At the DFT (PBEsol) level, Fe2Nb2O7 (C2/m) shows a volume of the conventional unit cell (Z = 2) of 288.7 Å³ and a volume per atom of 13.12 Å³. At the HSE06 hybrid DFT level, perovskite GdMnO3 shows a volume of the conventional unit cell (20 atoms) of 232.4 Å³ and a volume per atom of 11.62 Å³.